Calculated properties

Sr₃In₂Sn in No. 65 | r²SCAN | interband ε2 (3 eV): 6.7 | interband ε2 (5 eV): 4.1